## P-3m1 TiTe2(0001) on F-43m BeS(110)
r²SCAN+rVV10 results
shortest distance across: 3.56 Å
interface dipole: 0.0615 eV

## Ba3CaIr2O9 in P-3m1
r2SCAN results
shear modulus: 77.3 GPa
Young's modulus: 196 GPa
Poisson ratio: 0.27
density: 7.73 g/cm³
hydrostatic bulk modulus: 142 GPa
universal anisotropy index: 0.16

## hexagonal CdSe(10-10)/ThS2(001)
r²SCAN+rVV10 results
work of separation: 1.03 J/m²
shortest distance across: 2.56 Å
interface dipole: 0.305 eV

## ThZrN2Te in P21/m
r2SCAN results
electron mass (at 10° from c): 0.67 m_e
electron mass (along b): 1.0 m_e
electron mass (at 10° from the normal to the bc plane): 2.1 m_e

## zinc monosulfide in P6_3mc
r2SCAN results
electron density of states mass: 0.20 m_e
effective density of conduction states at 300 K: 2.2e+18 per cm³
distance to the next conduction band: 0.00 eV
hole mass: 1.3 m_e
hole density of states mass: 2.0 m_e
effective density of valence states at 300 K: 7.2e+19 per cm³
experiment: ZnS (phase not stated): hole mass = 0.58 m_e

## Cu2Mn3Se4(111) slab in P-43m
r2SCAN results
remark: may be polar
surface energy: 0.61 J/m²

## TbHoCl6 in C2
r²SCAN+rVV10 results
volume: 29.8 Å³ per atom

## BaMg(SeO4)2 in R-3
HSE06 results
computed least direct gap: 5.97 eV
computed band gap with spin-orbit coupling: 5.91 eV

## BiNiPtO6 in P4_2nm
r²SCAN+U results
energy above hull: 62 meV/atom
density: 8.87 g/cm³
formation energy with spin-orbit coupling: -0.864 eV/atom

## NbSi2P4 in R3m, spin-orbit: if heavy
r²SCAN with the coupling to phonons results
Sommerfeld coefficient γ in r2SCAN, with any correction for spin-orbit coupling: 13.18 mJ/(mol K²)

## Sr2MgMn2P2O2 in I4/mmm
r2SCAN results
magnetic moment: 0.00 μB per atom

## rutile SnO2 in P42/mnm, Sn vacancy
HSE06 results
transition level above valence band (+1/0): 1.16 eV
transition level below conduction band (+1/0): 1.68 eV
transition level above valence band (0/-3): 2.23 eV
transition level below conduction band (0/-3): 0.61 eV
transition level above valence band (-3/-4): 2.47 eV
transition level below conduction band (-3/-4): 0.37 eV

## NiB(010)/Ca3SnO(110)
r²SCAN+rVV10 results
remark: this method failed a lab check: work of separation
work of separation: 1.27 J/m²

## BaFeTeO6 in P312
r²SCAN+U shifted to the HSE06 gap results
computed onset above band gap: 0.10 eV
onset of direct absorption at 10 per μm: 1.78 eV
efficiency of an ideal solar cell 0.5 μm thick by direct absorption: 23.4 %

## skutterudite iridium triphosphide in Im-3, arsenic incorporated on the phosphorus sublattice (As_P), in the growth that favours it most
r²SCAN with HSE06 band edges results
formation energy with Fermi level in mid gap: 0.19 eV

## TiAlN2(001) [rock salt (100)]/cubic GeTe(100)
r²SCAN+rVV10 results
remark: this method failed a lab check: work of separation
work of separation: 1.35 J/m²